Calculated properties

Crystal	Symmetry	System	Method	Result
C3S2 (tricarbon disulfide)	Cmce	pressurized to 2 GPa	r2SCAN+D3(BJ)	theoretical direct gap E_g,dir 1.639 eV
Y-In compound Y7In	Fm-3m	-	r2SCAN	elastic stiffness C11 61.2 GPa; elastic stiffness C12 33.4 GPa; elastic stiffness C44 37.2 GPa